Simulation summary

Q: What does r2SCAN give for Sr₂Ge₂Si in Fmmm, #69?
A: The cell volume (Z = 8) is 1100 Å³.

Task: estimate the HSE06 result for TiNb5Ga2C2 in Amm2.
Answer: cell volume (Z = 2) 291.2 Å³

Task: estimate the r²SCAN+rVV10 result for ScInSb2 in P3m1.
Answer: cell volume (Z = 20) 2370 Å³

Task: estimate the r²SCAN+rVV10 result for In₅BiSb₃As in R3m, #160.
Answer: cell volume (hexagonal axes, Z = 3) 1018 Å³ and volume per atom 33.92 Å³

Q: What does PBEsol give for LuScMn₂O₆ in P-3m1, #164?
A: The cell volume is 113.0 Å³ and the number of atoms in the cell is 10.

Q: What does r2SCAN give for K₂ZnSi₂O₆ in C222₁, #20?
A: The cell volume (44 atoms) is 627.0 Å³.

Q: What does r²SCAN+U give for CoGaGeO₅ in P-1, #2?
A: The cell volume (Z = 4) is 320.6 Å³.

Q: What does r2SCAN give for InNb₂O₆ in C2/m, #12?
A: The cell volume (18 atoms) is 243.5 Å³.

Task: estimate the r2SCAN result for MgSb₂C₂ in P-3m1, #164.
Answer: cell volume 90.38 Å³ and number of atoms in the cell 5

Q: What does SevenNet-0 (machine-learned potential) give for K2La2ZrSn3O12 in I4mm?
A: The cell volume (40 atoms) is 561.4 Å³ and the volume per atom is 14.04 Å³.

Q: What does PBEsol give for In₆P₅Sb in C222, #21?
A: The cell volume (Z = 2) is 642.2 Å³ and the volume per atom is 26.76 Å³.

Q: What does SevenNet-l3i5+D3(BJ) (machine-learned potential) give for Be₄SO₃ in P-43m, #215?
A: The cell volume (8 atoms) is 63.96 Å³ and the volume per atom is 7.995 Å³.

Task: estimate the r2SCAN result for SrIrCuGa in R3m.
Answer: cell volume (hexagonal axes) 256.6 Å³ and number of atoms in the cell 12

Q: What does PET-MAD-S 1.6 (machine-learned potential) give for zincblende HgTe?
A: The cell volume (8 atoms) is 284.8 Å³ and the volume per atom is 35.60 Å³.

Task: estimate the r2SCAN result for LaPd₂As in Pnma, #62.
Answer: cell volume (16 atoms) 323.4 Å³

Q: What does PBEsol give for Hf4CN3 in P-3m1?
A: The cell volume (8 atoms) is 93.16 Å³.

Q: What does r2SCAN give for AlB₁₂C₆N₁₀ in Pmm2, #25?
A: The cell volume (Z = 1) is 265.6 Å³ and the volume per atom is 9.160 Å³.

Task: estimate the PBEsol result for MgCoO2 in P3m1 (remark: not the ground state).
Answer: cell volume (Z = 4) 183.8 Å³

Task: estimate the r2SCAN result for TiOsTe in F-43m.
Answer: cell volume (12 atoms) 231.2 Å³ and volume per atom 19.27 Å³

Task: estimate the rVV10 result for HfPtS₃Se in Cm, #8 (remark: doubtful: it relaxed to a cell whose proportions differ from the given one's by over 8%).
Answer: cell volume 264.0 Å³ and number of formula units Z 2

Task: estimate the r²SCAN+rVV10 result for Sc₂Ge₂Te₅ in P-3m1, #164.
Answer: cell volume (Z = 1) 256.5 Å³

Q: What does r2SCAN give for B₂NAs in Cm, #8?
A: The cell volume (Z = 6) is 245.3 Å³.

Task: estimate the r2SCAN result for BaZnO₂ in Pnma, #62.
Answer: cell volume 253.6 Å³ and number of formula units Z 4

Task: estimate the r2SCAN result for Cs₃Ag₂CrTe₃ in P4/nmm, #129.
Answer: cell volume 639.4 Å³, number of formula units Z 2 and volume per atom 35.52 Å³